First-principles data

[r²SCAN] La2PO2 (P-1): energy above competing phases = 35 meV/atom
[r²SCAN] monoclinic O7PbTh3 (P21/m): energy above competing phases = 61 meV/atom